Simulation summary

At the r2SCAN level, Be1 S1 Te1 Zn1 (R3m) shows a conventional cell volume (hexagonal axes, 12 atoms) of 256.3 Å³.

According to PBEsol, Mn2Ni2Al7 (C2/m) has a conventional cell volume (22 atoms) of 292.3 Å³ and a volume per atom of 13.29 Å³.

According to PET-OMat-S (machine-learned potential), Ta3 Ti1 (Fm-3m) has a conventional cell volume (Z = 4) of 287.6 Å³.

At the r2SCAN+rVV10 level, Cs1 Hg1 S3 Sb1 (Cmc2_1) shows a conventional cell volume of 698.6 Å³ and a number of atoms in the cell of 24.

At the r2SCAN+rVV10 level, Fr2 Ga2 S3 Se1 (P1) shows a conventional cell volume (8 atoms) of 256.9 Å³ and a volume per atom of 32.11 Å³.

According to r2SCAN+D4, MgGaP (P4/nmm) has a conventional cell volume of 114.5 Å³ and a number of atoms in the cell of 6.

At the r2SCAN+rVV10 level, alpha-chromium oxyhydroxide (R3m) shows a conventional cell volume (hexagonal axes) of 102.6 Å³ and a number of formula units Z of 3.

At the PBEsol level, S2 Sc6 Zn1 (P-62c) shows a conventional cell volume of 330.5 Å³ and a number of formula units Z of 2.

According to PBEsol, C3 Fe3 Hf2 Ru6 Ti1 (C2/m) has a conventional cell volume of 366.2 Å³ and a number of atoms in the cell of 30.

According to r2SCAN+SOC, ordered Hf0.5Zr0.5Pd2 (Cmmm) has a conventional cell volume of 203.8 Å³ and a number of atoms in the cell of 12.

According to PBEsol, Ca1 Ga2 Pt2 (P4/nmm) has a conventional cell volume of 182.7 Å³ and a number of formula units Z of 2.

According to r2SCAN, La1 Na1 O6 Sn2 (Imm2) has a conventional cell volume (20 atoms) of 257.4 Å³ and a volume per atom of 12.87 Å³.

According to PW91, As2 Ni6 P1 (P-6) has a conventional cell volume of 110.5 Å³, a number of formula units Z of 1 and a volume per atom of 12.28 Å³.

According to LDA, Cd3ZnS4 (P-43m) has a conventional cell volume of 180.7 Å³ and a number of formula units Z of 1.

At the PBE+D3 level, sylvanite (AuAgTe4) shows a conventional cell volume of 335.0 Å³ and a number of atoms in the cell of 12.

According to GAM, antifluorite Rh2As has a conventional cell volume of 187.8 Å³ and a number of atoms in the cell of 12.

At the r2SCAN level, La2 N3 Ti1 (Immm) shows a conventional cell volume of 191.4 Å³, a number of formula units Z of 2 and a volume per atom of 15.95 Å³.

At the PET-OMAD-S+D3(BJ) (machine-learned potential) level, In4GaN5 (I-4m2) shows a conventional cell volume of 287.1 Å³, a number of formula units Z of 2 and a volume per atom of 14.35 Å³.

According to r2SCAN+rVV10, Ir1 Ni3 Ti4 (R-3m) has a conventional cell volume (hexagonal axes) of 326.9 Å³, a number of atoms in the cell of 24 and a volume per atom of 13.62 Å³.

At the r2SCAN level, Gd5 Pt2 Sb1 (I4/mcm) shows a conventional cell volume (Z = 4) of 851.2 Å³ and a volume per atom of 26.60 Å³.

At the Tersoff (force field) level, β-beryllium oxide shows a conventional cell volume (8 atoms) of 63.47 Å³.

At the r2SCAN+rVV10 level, Br2 Cl4 Cs2 Ta1 (I4/mmm) shows a conventional cell volume of 562.3 Å³, a number of formula units Z of 2 and a volume per atom of 31.24 Å³.

At the r2SCAN level, Be5 Si3 Ti4 (P2) shows a conventional cell volume of 140.5 Å³ and a number of formula units Z of 1.

According to r2SCAN, AlSb (aluminum antimonide) has a conventional cell volume of 236.5 Å³ and a number of atoms in the cell of 8.